Calculated properties

formula & space group & functional & result \\
\hline
V7S8 & P-1 & r2SCAN & S_vib(50 K) 15 J/(mol K); S_vib(100 K) 81 J/(mol K); S_vib(200 K) 238 J/(mol K); S_vib(298 K) 362 J/(mol K); S_vib(600 K) 606 J/(mol K); S_vib(1000 K) 794 J/(mol K) \\
Mn4Ir7Ge6 & Im-3m & r2SCAN & E_above_hull 43 meV per atom; E_coh 5.42 eV atom⁻¹; total DOS at the Fermi energy 0.32 per eV per atom; bare Sommerfeld coefficient 12.8 mJ/(mol K²); mass density 12.8 g/cc; DFT+SOC formation energy -0.351 eV atom⁻¹ \\